According to r2SCAN, a nearest-neighbor Cl(O)–O(i) pair in α-alumina has a transition level above valence band (+2/+1) of 0.20 eV and a transition level above valence band (+1/-1) of 2.98 eV.
According to r²SCAN with HSE06 band edges, a Se(As) center in Ca5Ga2As6 in #55 (site 4h at 0.16 0.1 0.5) has a transition level above valence band (+1/0) of 0.52 eV, a transition level below conduction band (+1/0) of 0.18 eV, a transition level above valence band (0/-1) of 0.53 eV and a transition level below conduction band (0/-1) of 0.17 eV.
According to DD-RSH-CAM, a v(Cl) center in rubidium cadmium chloride in #62 (site 4c at 0.33 0.25 0.5) has a transition level above valence band (+1/-1) of 5.11 eV and a transition level below conduction band (+1/-1) of 1.94 eV.
At the r2SCAN level, a nearest-neighbor v(Ge)–F(i) pair in α-germanium shows a transition level above valence band (+1/0) of -0.09 eV, a transition level above valence band (0/-1) of 0.17 eV, a transition level above valence band (-1/-2) of 0.36 eV and a transition level above valence band (-2/-3) of 0.59 eV.
At the r²SCAN+rVV10 with HSE06 band edges level, Cl on S's site in rock-salt BaS in Fm-3m shows a transition level above valence band (+1/0) of 3.08 eV and a transition level below conduction band (+1/0) of 0.04 eV.
According to r²SCAN with HSE06 band edges, a Mg(Sc) center in SrSc2F8 in #12 has a transition level above valence band (0/-1) of 1.47 eV and a transition level below conduction band (0/-1) of 6.63 eV.
According to DD-RSH-CAM, a F(O) center in cuprous oxide in #224 has a transition level above valence band (+1/0) of 0.72 eV, a transition level below conduction band (+1/0) of 1.63 eV, a transition level above valence band (0/-1) of 1.71 eV and a transition level below conduction band (0/-1) of 0.65 eV.
According to HSE06, a P(Zn) center in Sr2ZnP2 in #72 (remark: further charges may be stable) has a transition level above valence band (+3/+1) of 0.33 eV, a transition level below conduction band (+3/+1) of 1.07 eV, a transition level above valence band (+1/0) of 0.82 eV, a transition level below conduction band (+1/0) of 0.57 eV, a transition level above valence band (0/-1) of 0.87 eV and a transition level below conduction band (0/-1) of 0.53 eV.
According to r2SCAN, a W(Ge) center in melt-quenched amorphous O-Ge (33.3 at.% Ge, balance O) (mean over sites) (remark: the same calculation in HSE06 failed its lab check; a learned potential made the glass) has a transition level above valence band (+2/+1) of 2.06 eV, a transition level above valence band (+1/0) of 2.24 eV and a transition level above valence band (0/-1) of 4.13 eV.
According to DD-RSH-CAM, In on Cd's site in CdZnTe2 in Cm (site 2a at 0 0 0) (remark: further charges may be stable) has a transition level above valence band (+1/-1) of 2.00 eV and a transition level below conduction band (+1/-1) of 0.26 eV.
At the r²SCAN with HSE06 band edges level, a K(Ba) center in BaSm2PtO5 in #127 (remark: further charges may be stable; 4f levels left out) shows a transition level above valence band (0/-1) of 0.63 eV and a transition level below conduction band (0/-1) of 3.27 eV.
At the HSE06 level, Ti on Hf's site in amorphous HfO2 (mean over sites) (remark: this method failed its lab check; a learned potential made the glass) shows a transition level above valence band (+1/0) of 0.71 eV, a transition level below conduction band (+1/0) of 4.91 eV, a transition level above valence band (0/-1) of 3.83 eV, a transition level below conduction band (0/-1) of 1.79 eV, a transition level above valence band (-1/-2) of 5.19 eV and a transition level below conduction band (-1/-2) of 0.43 eV.
At the HSE06 level, interstitial Pb in galena (PbS) in Fm-3m (remark: further charges may be stable) shows a transition level above valence band (+2/+1) of 0.81 eV, a transition level below conduction band (+2/+1) of 0.00 eV, a transition level above valence band (+1/0) of 0.81 eV and a transition level below conduction band (+1/0) of 0.00 eV.
According to r²SCAN with HSE06 band edges, a Ta(Ti) center in rhombohedral barium titanate in #160 (remark: further charges may be stable) has a transition level above valence band (+1/0) of 3.53 eV and a transition level below conduction band (+1/0) of 0.43 eV.
At the HSE06 level, a nearest-neighbor B(C)–v(Si) pair in 3C-silicon carbide in #216 (remark: B_C–v_Si(+1) can rearrange into a lower defect; B_C–v_Si(0) can rearrange into a lower defect) shows a transition level above valence band (+1/0) of 0.11 eV and a transition level below conduction band (+1/0) of 2.11 eV.
According to r²SCAN+rVV10 with HSE06 band edges, a Pd(Ba) center in BaPdS2 in #63 has a transition level above valence band (0/-2) of 1.19 eV and a transition level below conduction band (0/-2) of 0.01 eV.
At the DD-RSH-CAM level, a Sn(As) center in orpiment (arsenic trisulfide) in #14 (site 4e at 0.38 0.18 0.01) shows a transition level above valence band (+1/0) of 0.96 eV, a transition level below conduction band (+1/0) of 2.07 eV, a transition level above valence band (0/-1) of 1.28 eV and a transition level below conduction band (0/-1) of 1.75 eV.
According to r²SCAN with HSE06 band edges, a v(Ga) center in GaPSeS3 in #1 (remark: further charges may be stable) has a transition level above valence band (+3/+1) of 0.27 eV, a transition level below conduction band (+3/+1) of 2.87 eV, a transition level above valence band (+1/-1) of 1.00 eV, a transition level below conduction band (+1/-1) of 2.14 eV, a transition level above valence band (-1/-2) of 2.02 eV and a transition level below conduction band (-1/-2) of 1.12 eV.
At the HSE06 level, a Cr(i) center in alpha-antimony telluride (remark: further charges may be stable) shows a transition level above valence band (+2/+1) of 0.19 eV and a transition level below conduction band (+2/+1) of 0.26 eV.
At the HSE06 level, S vacancy in InPS4 in I-4 (remark: further charges may be stable) shows a transition level above valence band (+2/0) of 0.87 eV, a transition level below conduction band (+2/0) of 2.63 eV, a transition level above valence band (0/-1) of 2.48 eV, a transition level below conduction band (0/-1) of 1.02 eV, a transition level above valence band (-1/-2) of 2.56 eV and a transition level below conduction band (-1/-2) of 0.94 eV.
At the HSE06 level, a v(Sb) center in Sr3AlSb3 in #64 (site 16g at 0.16 0.21 0.62) (remark: further charges may be stable) shows a transition level above valence band (+2/+1) of 0.19 eV and a transition level below conduction band (+2/+1) of 0.84 eV.
According to r²SCAN with HSE06 band edges, a v(Al) center in ordered In0.5Al0.5N in #26 has a transition level above valence band (+3/+1) of 0.82 eV, a transition level below conduction band (+3/+1) of 1.68 eV, a transition level above valence band (-1/-2) of 1.89 eV, a transition level below conduction band (-1/-2) of 0.62 eV, a transition level above valence band (-2/-3) of 2.27 eV and a transition level below conduction band (-2/-3) of 0.24 eV.
At the HSE06 level, a v(Pr) center in BaPr2Sc2O7 in #136 (remark: further charges may be stable; 4f levels left out) shows a transition level above valence band (-1/-3) of 1.44 eV and a transition level below conduction band (-1/-3) of 3.74 eV.
At the DD-RSH-CAM level, O vacancy in K3B6O10Br in R3m (site 3a at 0 0 0.66) (remark: further charges may be stable) shows a transition level above valence band (+2/0) of 4.89 eV and a transition level below conduction band (+2/0) of 3.95 eV.
According to r²SCAN+rVV10 with HSE06 band edges, Mg on Cu's site in CuInTe2 in I-42d (remark: further charges may be stable) has a transition level above valence band (+1/0) of 1.01 eV and a transition level below conduction band (+1/0) of 0.01 eV.
According to HSE06, K on In's site in bixbyite In2O3 in Ia-3 (site 8a at 0 0 0) has a transition level above valence band (-1/-2) of 1.17 eV and a transition level below conduction band (-1/-2) of 1.43 eV.
At the HSE06 level, a Sn(As) center in RhSbAs in #14 shows a transition level above valence band (0/-1) of 0.00 eV and a transition level below conduction band (0/-1) of 0.59 eV.
At the r²SCAN with HSE06 band edges level, La on Ca's site in CaSnO3 in R-3 shows a transition level above valence band (+1/0) of 4.74 eV and a transition level below conduction band (+1/0) of 0.05 eV.
At the HSE06 level, interstitial Y in Y2O2Te in I4/mmm (remark: further charges may be stable) shows a transition level above valence band (+3/+2) of 0.78 eV, a transition level below conduction band (+3/+2) of 0.87 eV, a transition level above valence band (+2/+1) of 1.25 eV and a transition level below conduction band (+2/+1) of 0.41 eV.
According to r²SCAN with HSE06 band edges, a vanadium antisite on the Ca site in Ca2VO4Cl in #57 (site 4d at 0.36 0.53 0.25) has a transition level above valence band (0/-1) of 4.25 eV.
According to r²SCAN with HSE06 band edges, In on Zn's site in stannite CuZn2InS4 in I-42m has a transition level above valence band (+1/0) of 2.02 eV and a transition level below conduction band (+1/0) of 0.03 eV.
According to r²SCAN with HSE06 band edges, an O(i) center in orthorhombic-I zirconia in #61 (remark: further charges may be stable) has a transition level above valence band (0/-2) of 2.30 eV and a transition level below conduction band (0/-2) of 3.08 eV.